Computed values

VNdO4 (I4_1/amd, no. 141) by B3LYP -> volume of the conventional unit cell (Z = 4) 356.4 Å³
HgSrCs2Sb2 (Pmc2_1, no. 26) by r2SCAN+rVV10 -> volume of the conventional unit cell 442.2 Å³, number of atoms in the cell 12
B2 NiGa (Pm-3m) by rev-vdW-DF2 -> volume of the conventional unit cell (Z = 1) 24.24 Å³, volume per atom 12.12 Å³
WMoV2 (Pmmm, no. 47) by DFT-r2SCAN -> volume of the conventional unit cell 58.01 Å³, number of formula units Z 1
AlRbAsH (P3m1, no. 156) by MS2 -> volume of the conventional unit cell (4 atoms) 92.33 Å³
AlBaGeH (P3m1, no. 156) by PET-OMAD-S (machine-learned potential) -> volume of the conventional unit cell 83.01 Å³, number of atoms in the cell 4, volume per atom 20.75 Å³
ScYSi2O7 (C2, no. 5) by DFT (LDA) -> volume of the conventional unit cell (22 atoms) 257.5 Å³, volume per atom 11.70 Å³
LiGeSe (C2/c, no. 15) by r2SCAN+rVV10 -> volume of the conventional unit cell 521.5 Å³, number of atoms in the cell 24
Cd2SSe (R-3m, no. 166) by TPSS -> volume of the conventional unit cell (hexagonal axes) 263.3 Å³, number of formula units Z 3
ScLuLa2O6 (R3, no. 146) by DFT-r2SCAN -> volume of the conventional unit cell (hexagonal axes) 425.7 Å³, number of atoms in the cell 30, volume per atom 14.19 Å³
La2InSi2 (Pbam) by DFT-r2SCAN -> volume of the conventional unit cell 512.2 Å³, number of atoms in the cell 20, volume per atom 25.61 Å³
MnCu7Bi24O48 (C2, no. 5) by r2SCAN+U -> volume of the conventional unit cell 2450 Å³, number of atoms in the cell 160
PbGeO3 (Cm) by SevenNet-l3i5 (machine-learned potential) -> volume of the conventional unit cell 322.0 Å³, number of atoms in the cell 20
Ga2PdV (P4/mmm, no. 123) by DFT-HSE06 -> volume of the conventional unit cell 56.57 Å³, number of atoms in the cell 4, volume per atom 14.14 Å³
MoTiSi2 (P-6m2, no. 187) by PET-OMat-S (machine-learned potential) -> volume of the conventional unit cell (Z = 1) 59.99 Å³, volume per atom 15.00 Å³
Ga3AlSrBaO8 (P3, no. 143) by rMS-RPBEl -> volume of the conventional unit cell (14 atoms) 208.0 Å³